Computed values

formula  space group  case  method  remark  net moment [μB per atom]
KAg(IO3)2  P-1, no. 2  -  DFT-r2SCAN  -  0.00
Sc3CrO6  R-3, no. 148  -  DFT-r2SCAN  -  0.00
HgSi2O5  Cmm2, no. 35  -  r2SCANh  -  0.00
ferruccite (NaBF4)  Cmcm  -  DFT-PBEsol  -  0.00
TiMoB2  Amm2, no. 38  -  DFT-PBE  -  0.00
TlLaBr6  F222, no. 22  -  r2SCAN+rVV10  -  0.00
dicalcium magnesium disilicate  P21/c, no. 14  -  DFT-HSE06  -  0.00
LiTi2B2H2  R-3m, no. 166  -  DFT-PBEsol  -  0.00
PdAu3Sb2  R-3m, no. 166  -  DFT-r2SCAN  -  0.00
LiBO2  I-42d  -  r2SCAN+rVV10  -  0.00
Fe2VS4  P-1, no. 2  -  DFT-r2SCAN  -  0.00
VTaO4  I-4m2, no. 119  -  DFT-PBEsol  -  0.32
TlGaAs2  I-42d, no. 122  -  r2SCAN+rVV10  -  0.00
TbAuBi  P63mc, no. 186  -  DFT-r2SCAN  4f moments left out  0.00
CaAu2  I4/mmm, no. 139  -  DFT-PBEsol  -  0.00
magnesium tetrahydridoborate  P-3m1, no. 164  -  vdW-DF-cx  -  0.00
BaMg(CO3)2  R3m  -  DFT-r2SCAN  -  0.00
NiAg2Al  F-43m, no. 216  in the unit cell of NiCu2Al  DFT-PBE  -  0.00
RbTi2O2F5  Pmmm, no. 47  -  DFT-r2SCAN  -  0.00
KEuS2  R-3m, no. 166  -  DFT-r2SCAN  the magnetic order is undecided  1.50
Ce2Mn9Al8  R-3m, no. 166  -  DFT-r2SCAN  -  0.53
KBeNbO4  Pna21  -  DFT-r2SCAN  -  0.00
Hf4OsCu3  Im-3m, no. 229  -  DFT-PBE  -  0.00
Cs2P2S6  Immm, no. 71  -  DFT-r2SCAN  -  0.00